formula; space group; system; theory; remark; result; observed
monoclinic SrSiO₃(111̄)/palmierite-type Sr₃V₂O₈(011̄2) heterojunction; -; -; r²SCAN+rVV10 with HSE06 band edges; -; "valence offset (film less substrate) 0.239 eV; conduction offset (film less substrate) 1.46 eV"; -
MoCsO₂Cl₃; Imma, #74; -; HSE06; -; calculated band gap 2.88 eV; -
Ba2ScAsO6; Fm-3m; -; r²SCAN; -; formation energy -2.82 eV per atom; -
Ni-Cu compound Ni₅Cu; Cmmm, #65; -; r²SCAN; -; "daylight through a 10 nm film 22 %; width of hyperbolic range 0.00 eV; mean interband ε2 from 800 to 2500 nm 44"; -
magnesium selenate (MgSeO₄); Pnma, #62; substitutional Cl on the O site (Cl_O), 4c position, (x, y, z) = (0.12, 0.25, 0.79), μi fixed by equilibrium with the crystal's decomposition products; r²SCAN with HSE06 band edges; further charges may be stable; "formation energy with Fermi level at valence band top (charge +1) 0.08 eV; formation energy with Fermi level at valence band top (charge 0) 3.16 eV; formation energy with Fermi level at valence band top (charge -1) 6.08 eV"; -
ZnCoSr₂O₂Se₂; P3m1, #156; -; r²SCAN; not the ground state; net magnetic moment 0.38 μB per atom; -
ZnCdGeSe₄; I4̄, #82; +2.4% uniaxial deformation along [100], cell otherwise fixed; r²SCAN; doubtful; "mean electronic relative permittivity 6.893; long-wavelength refractive index (mean over directions) 2.625"; -
I4/mcm Mo5Si3(110) on Fm-3m HfO2(110); -; -; r²SCAN+rVV10; this method failed a lab check: work of separation; work of separation 1.92 J/m²; -
BaFe₄P₁₂ (barium iron phosphide); Im3̄, #204; -; r²SCAN; -; "field gradient Vzz (Ba) -1.68 ×10²¹ V/m²; field gradient's asymmetry (Ba) 0.67; quadrupole coupling size (Ba) 9.56 MHz; highest NQR line (Ba) 5.13 MHz; field gradient Vzz (Fe) 5.49 ×10²¹ V/m²; field gradient's asymmetry (Fe) 0.65"; -
La₂Mn₂O₅ (lanthanum manganese oxide); Pbam, #55; -; MACE-MPA-0 (machine-learned potential); "doubtful: it relaxed to a cell whose proportions differ from the given one's by over 8%; without LO-TO splitting"; highest zone-center phonon frequency 469 cm⁻¹; -
AlZr electrode on a-HfO₂; -; -; r²SCAN; "a learned potential made the glass; this method failed a lab check: effective work function on HfO₂"; effective work function 3.465 eV; -
Ca₂SrBN₃; P4/mmm, #123; -; r²SCAN; -; "electronic permittivity 4.94; ionic permittivity 11.0; refractive index 2.22; birefringence 0.374; reflectance below the gap 0.144; electronic polarisability 15.0 Å³ per formula unit"; -
Sr2YZrAs4; P2/m; -; r²SCAN+rVV10; -; "wavelength (dip in reflectance) 400 nm; reflectance (dip in reflectance) 22 %"; -
La-Pd-Zn compound La₃Pd₃Zn₈; Immm, #71; -; r²SCAN; -; "absorption of a small sphere in water (400 to 700 nm) 20 μm²/μm³; absorption of a small sphere in water (700 to 1350 nm) 4.8 μm²/μm³"; -
amorphous Ga2O3; -; interstitial Ti; HSE06; "this method failed its lab check; a learned potential made the glass; only 3 of 6 sites gave a value"; "standard deviation over sites of the transition level above valence band (+1/0) 0.64 eV; standard deviation over sites of the transition level above valence band (+2/0) 0.27 eV"; -
SiO2; P6222; -; HSE06@PBE; -; calculated band gap 7.53 eV; SiO2 (phase not stated): band gap 9.0 eV (300 K)
rubidium bromate (RbBrO₃); R3m, #160; -; r²SCAN; -; "electron Frohlich coupling 4.44; electron polaron binding 127 meV; electron polaron mass 2.7 m_e; hole Frohlich coupling 7.58; mean longitudinal polar phonon 27 meV"; -
Ge₄Si₃; Cm, #8; -; r²SCAN; -; "calculated widest gap near the Fermi level 0.724 eV; calculated gap between filled and empty levels 0.724 eV"; -
Ru-Rh-Co-Ni compound Ru₂RhCo₄Ni; P4/mmm, #123; -; rVV10; doubtful; bulk modulus 220 GPa; -
Ca-Ni-Ga compound CaNi₂Ga₉; P6/mmm, #191; -; r²SCAN; -; "states at the Fermi level per eV per atom of its element (Ca 3d) 0.27; states at the Fermi level per eV per atom of its element (Ni 3d) 0.48; states at the Fermi level per eV per atom of its element (Ga 4s) 0.13; states at the Fermi level per eV per atom of its element (Ga 4p) 0.19"; -
CSi₃; Pmmn, #59; -; PET-OMat-S (machine-learned potential); -; volume 14.9 Å³ per atom; -
CsAgPbF6; P312; on the lattice of CsNaPbF6; r²SCAN; -; "lowest optical phonon at the zone centre (negative if imaginary) -32.92 cm⁻¹; mean electronic relative permittivity 2.232; long-wavelength refractive index (mean over directions) 1.494"; -
Nb-V-Mo compound NbVMo₂; Fm3̄m, #225; -; r²SCAN; -; volume 15.5 Å³ per atom; -
Ac₂HgO₂ (actinium mercury oxide); I4/mmm, #139; -; r²SCAN+rVV10; -; states at Fermi level with spin-orbit coupling 0.35 per eV per atom; -